First-principles data

crystal	symmetry	theory	result
La3CdAl3Ge2	P-62m	GGA-PBEsol	volume of the unit cell 207.4 Å³; number of atoms in the cell 9
CdSb2S4	C2/m	HSE06+D3(BJ)	unit-cell volume (28 atoms) 648.8 Å³
Pt2Re2S7Se	P3m1	PBE+D3(BJ)	volume of the conventional unit cell 214.5 Å³; number of atoms in the cell 12
LaPdAs	P63/mmc	r²SCAN	volume of the conventional unit cell (6 atoms) 134.6 Å³
AlNbIrTe5	P-1	r²SCAN+rVV10	volume of the unit cell 866.2 Å³; number of formula units Z 4; volume per atom 27.07 Å³
Ta44MnB90	C2/m	r²SCAN	cell volume V (270 atoms) 2457 Å³
GaAlNAs	R3m	GGA-PBEsol	conventional cell volume (hexagonal axes) 192.2 Å³; number of atoms in the cell 12
In4GaN2Sb3	R3m	PET-OMat-S (machine-learned potential)	volume of the unit cell (hexagonal axes) 781.2 Å³; number of atoms in the cell 30
WMoCSi	Pmm2	GGA-PBE	volume of the conventional unit cell (4 atoms) 51.98 Å³; volume per atom 12.99 Å³
SrPbZrSnO6	Pm	GGA-PBE	cell volume 144.8 Å³; number of atoms in the cell 10
CdZn3TeSe3	Pm	HISS	cell volume V 203.5 Å³; number of formula units Z 1
Cu2ZnCl6	C2/m	PBE+D3(BJ)	conventional cell volume 370.3 Å³; number of formula units Z 2